Simulation summary

La₆Ge₂SeS₃ in No. 12 / r²SCAN+rVV10 / lightness (L*): 60 / a* coordinate in CIELAB color space: 4 / b*: 1 / C*_ab: 4
HgCd4Se4Te in Imm2, on the lattice of HgZn4Se4Te / hybrid DFT (HSE06) / calculated bandgap: 1.32 eV
Ba₈BiP₄ in No. 12 / r²SCAN+rVV10 / Ba 5d PDOS at E_F (states/eV/Ba atom): 0.13 / Bi 6s PDOS at E_F (states/eV/Bi atom): 0.005 / Bi 6p PDOS at E_F (states/eV/Bi atom): 0.18 / P 3p PDOS at E_F (states/eV/P atom): 0.050
Ti₃TaSn₂ in No. 65 / DFT (r2SCAN) / T_CW: 87 K
RuIrO₄ in No. 65 / DFT (r2SCAN) / ΔE_f: -1.08 eV atom⁻¹
MgInAlS4 in I-4, at 600 K / DFT (r2SCAN) / 50% quantile of the κ_L-weighted phonon frequency distribution for a 100 nm grain size: 50 1/cm / 90% quantile of the κ_L-weighted phonon frequency distribution for a 100 nm grain size: 115 1/cm
Cu₃PSe₄ (copper selenophosphate) in No. 31, Li interstitial (Liᵢ), in the growth that favours it most / r²SCAN with HSE06 band edges (remark: further charges may be stable) / defect formation energy with E_F halfway between the VBM and CBM: 1.12 eV
ScNb₂Fe₉ in No. 166 / r²SCAN + SOC / orbital moment per Sc atom (M ∥ c): -0.004 μ_B / orbital moment per Nb atom (M ∥ c): -0.021 μ_B / μ_orb of Sc (spins ∥ a): -0.001 μ_B / μ_orb of Nb (spins ∥ a): -0.021 μ_B
BaNb4O6 in P4/mmm / DFT (r2SCAN) / elastic tensor component C11: 456 GPa / elastic tensor component C12: 99.1 GPa / elastic tensor component C13: 108 GPa / elastic tensor component C33: 311 GPa / elastic tensor component C44: 98.8 GPa / elastic tensor component C66: 119 GPa
YCo₃Ge₂ in No. 191 / DFT (r2SCAN) / Y 4d electron count per atom (filled states): 2.2 / occupied Y 4d band centre relative to E_F: -2.51 eV / Co 3d electron count per atom (filled states): 8.0 / occupied Co 3d band centre relative to E_F: -1.59 eV / Ge 4s electron count per atom (filled states): 1.4 / occupied Ge 4s band centre relative to E_F: -9.59 eV
La₂W₃O₁₂ (lanthanum(III) tungstate) in No. 15 / DFT (r2SCAN) / E above hull: 0.0 meV per atom / cohesive energy per atom: 6.74 eV atom⁻¹ / ρ: 6.56 g cm⁻³ / spin-orbit-corrected formation energy per atom: -2.858 eV atom⁻¹; vs observed: density = 6570 kg/m³, or 6.57 g/cm³, formation enthalpy = -4540 kJ/mol, or -2.768 eV/atom
Ta4AlGe in I422 / DFT (r2SCAN) / shear modulus of elasticity: 117 GPa / elastic modulus: 294 GPa
Sr2RuH6 in Fm-3m, holes / HSE06 + SOC (remark: The holes are so heavy that they may hop rather than move in bands, which the calculation assumes) / thermopower at 300 K for a doping level of 1e+18 cm⁻³: 798 uV/K / thermopower at 300 K for a doping level of 1e+19 cm⁻³: 600 uV/K / thermopower at 300 K for a doping level of 1e+20 cm⁻³: 402 uV/K / thermopower at 300 K for a doping level of 1e+21 cm⁻³: 206 uV/K
Ba₃CaO₄ in No. 167 / DFT (r2SCAN) / shear modulus of elasticity: 22 GPa / elastic modulus: 59 GPa
LiY₂AgSe₄ in No. 10 / r²SCAN shifted to the HSE06 gap / refractive index in the long-wavelength limit: 2.57 / electronic dielectric constant: 6.60 / n(589 nm): 2.77 / long-wavelength birefringence: 0.096 / refractive-index anisotropy at 589 nm: 0.141 / direct absorption onset at α = 1 μm⁻¹: 2.95 eV
Zr4C3P in Pm-3m / DFT (r2SCAN) / DOS near E_F (about ±0.4 eV): 0.213 states/eV per atom / polycrystalline shear modulus in the Voigt-Reuss-Hill approximation: 144.7 GPa / Hill Young's modulus E_H: 349.4 GPa / highest Γ-point phonon frequency of the simulation cell: 495.7 1/cm / enthalpy of mixing ΔH_mix from the Fm3̄m end members ZrC and ZrP: 200.6 meV per atom / Poisson's ratio (Hill): 0.207
BaAu₂P in No. 119 / r²SCAN+rVV10 / bulk modulus K: 76 GPa
NaNb₂O₄(AsO₄) in No. 14 / DFT (r2SCAN) / average volume of sodium atoms by Bader partitioning: 9.2 Å³ / average volume of niobium atoms by Bader partitioning: 9.4 Å³ / average volume of arsenic atoms by Bader partitioning: 7.4 Å³ / average volume of oxygen atoms by Bader partitioning: 15.1 Å³
Sr₂RhAu₃Ge₄ in No. 115 / DFT (r2SCAN) / free-carrier plasma frequency: 4.77 eV / r.m.s. Fermi speed: 6.22 ×10⁵ m/s / ρ_0λ product: 14.3 ×10⁻¹⁶ Ω m² / smallest intraband plasma frequency: 2.90 eV / largest principal value of ω_p: 5.47 eV / resistivity–mean free path product along the best axis: 10.6 ×10⁻¹⁶ Ω m²
NaAuSe₂ in No. 14 / DFT (PBEsol) / ΔE_f: -0.49 eV atom⁻¹
La₂ThSe₅ in No. 62 / r²SCAN+rVV10 / n-type DOS effective mass: 0.78 m_e / N_C (300 K): 1.7e+19 cm⁻³ / energy offset of the second conduction band from the first: 0.27 eV / hole effective mass m_p*: 0.71 m_e / density-of-states mass m_d* for holes: 0.71 m_e / N_v at 300 K: 1.5e+19 cm⁻³
GeNF in No. 36 / hybrid DFT (HSE06) / electronic dielectric constant: 3.24 / n: 1.80 / optical anisotropy Δn: 0.265 / below-gap reflectance: 0.082 / electronic polarizability: 3.87 Å³ per formula unit
NbZrMo₄ in No. 216 / DFT (PBEsol) / ΔE_f: -0.02 eV atom⁻¹
BaCa₂MgSi₂O₈ in No. 164, conduction-band electrons / HSE06 + SOC / maximum PF/τ at 300 K: 2.7 ×10¹⁰ W/(m K² s) / maximum PF/τ at 600 K: 8.8 ×10¹⁰ W/(m K² s) / maximum PF/τ at 900 K: 17 ×10¹⁰ W/(m K² s)